GaGeSb in P-3m1 was studied in r2SCAN with spin–orbit coupling (remark: The undoped crystal's own electrons and holes change the coefficient by 10 μV/K or more up to 10²⁰ per cm³ at 300 K, up to 10²⁰ at 600 K and up to 10²⁰ at 900 K, and the second set's often at heavier doping and lower temperature too. Those values hang on the overlap, and on giving electrons and holes the same relaxation time. r2SCAN can close a real gap), where its undoped conductivity over relaxation time (300 K) equals 19 ×10¹⁸ per Ω m s, its undoped conductivity over relaxation time (600 K) equals 22 ×10¹⁸ per Ω m s and its undoped conductivity over relaxation time (900 K) equals 26 ×10¹⁸ per Ω m s. hexagonal cuprous ferrite was studied in r2SCAN+U, where its field gradient Vzz (Cu) equals -8.28 ×10²¹ V/m², its field gradient's asymmetry (Cu) equals 0.01, its quadrupole coupling size (Cu) equals 44.0 MHz, its highest NQR line (Cu) equals 22.0 MHz, its field gradient Vzz (Fe) equals 3.19 ×10²¹ V/m² and its field gradient's asymmetry (Fe) equals 0.03. When KAl3(SO4)2(OH)6 (R-3m) is measured, the formation enthalpy is -5169.7 kJ/mol, or -2.0608 eV/atom (298.15 K). KAl3(SO4)2(OH)6 in R-3m was studied in r2SCAN+D3, where its formation energy equals -2.0 eV per atom. the Tl(0001)/wurtzite-type AlN(101̄0) interface was studied in r2SCAN+rVV10 (remark: this method failed its lab check), where its work of separation equals 0.94 J/m², its work of adhesion (at most twice the metal's surface energy) equals 0.94 J/m² and its contact angle equals 0 degrees. Within r2SCAN meta-GGA, O₁₂PoRb₂Te₃ in R3̄m is found to have an electron density of states mass of 0.78 m_e, an effective density of conduction states at 300 K of 1.7e+19 per cm³, a distance to the next conduction band of 1.68 eV, a hole mass of 2.3 m_e, a hole density of states mass of 5.3 m_e and an effective density of valence states at 300 K of 3.1e+20 per cm³. CaGe₃Se₄ in Pm was studied in r2SCAN meta-GGA, where its r2SCAN gap without the coupling equals 0.79 eV. Within r2SCAN+rVV10, Pnma Co2Si(001) on R3m InSe(0001) is found to have a shortest distance across of 2.26 Å and an interface dipole of -0.484 eV. Within r2SCAN meta-GGA, a neutral Ag vacancy in YAgSi in P-62m (Ag-rich) is found to have a unrelaxed formation energy of 1.50 eV and a change of net moment of 0.0 μB.